Simulation summary

crystal, space group, functional, remark, cell volume [Å³], number of atoms in the cell
InScNBi, P3m1, CHGNet 0.3.0 (machine-learned potential), doubtful: it relaxed to a cell whose proportions differ from the given one's by over 8%, 90.84, 4